trigonal GeSb4S7 (space group P-3m1, #164), (0001) plane strained biaxially by +1.5% by r2SCAN+rVV10 -> lattice constant a 3.933 Å, lattice constant c 21.36 Å, density 4.551 g/cm³, mean distance to the nearest neighbour 2.702 Å, shortest distance from S to its first shell of neighbours 2.667 Å, longest distance from S to its first shell of neighbours 2.900 Å
tetragonal ZrGeO4 (space group I41/a, #88), Ge-site Ag (Ag_Ge), 1 out of 4 by HSE06 -> lattice constant a 4.928 Å, lattice constant c 10.51 Å, mean distance from the doped site to its 4 nearest neighbours 1.996 Å, change in volume per atom 2.271 %
Li2GeSSe2 (space group Cmc21) by HSE06 -> lattice constant a 12.38 Å, lattice constant b 7.046 Å, lattice constant c 6.246 Å, density 3.373 g/cm³, mean distance to the nearest neighbour 2.367 Å
Mg5Rh4Bi (space group P4/mmm) by r2SCAN -> lattice constant a 3.189 Å, lattice constant c 16.60 Å
monoclinic ordered GaP0.5As0.5 (space group Pm, #6) by r2SCAN -> lattice constant a 6.807 Å, lattice constant b 3.931 Å, lattice constant c 13.03 Å, β of the conventional cell 100.0 °
tetragonal GaIn2AsSb2 (space group P-4m2, #115), under an applied pressure of 4 GPa by r2SCAN -> lattice constant a 4.332 Å, lattice constant c 18.41 Å, density 5.940 g/cm³, mean distance to the nearest neighbour 2.621 Å, shortest distance from Ga to its first shell of neighbours 2.609 Å, longest distance from Ga to its first shell of neighbours 2.616 Å
rhombohedral SnSrSe2 (space group R-3m, #166) by PBEsol -> lattice constant a 4.306 Å, lattice constant c 21.26 Å, density 5.315 g/cm³, mean distance to the nearest neighbour 3.041 Å
fluorite-type Sn2Pt (space group Fm-3m, #225) by r2SCAN -> lattice constant a 6.484 Å, density 10.54 g/cm³, mean distance to the nearest neighbour 2.808 Å, shortest distance between two atoms 2.808 Å; vs observed: a = 6.425 Å (fluorite type)
tetragonal PdVTa (space group P4mm, #99) by r2SCAN -> lattice constant a 3.169 Å, lattice constant c 9.232 Å, density 12.12 g/cm³, mean distance to the nearest neighbour 2.664 Å, shortest distance from Ta to its first shell of neighbours 2.699 Å, longest distance from Ta to its first shell of neighbours 3.220 Å
monoclinic Ga11In4GeP4Sb12 (space group Cm, #8) by r2SCAN -> lattice constant a 12.20 Å, lattice constant b 17.16 Å, lattice constant c 10.53 Å
orthorhombic NiTi3Ge2Si2 (space group Pmm2, #25) by r2SCAN -> lattice constant a 3.675 Å, lattice constant b 6.810 Å, lattice constant c 4.729 Å, density 5.664 g/cm³, mean distance to the nearest neighbour 2.493 Å
trigonal BiKS2 (space group P-3m1, #164) by HSE06 -> lattice constant a 4.088 Å, lattice constant c 7.613 Å, density 4.705 g/cm³, mean distance to the nearest neighbour 2.942 Å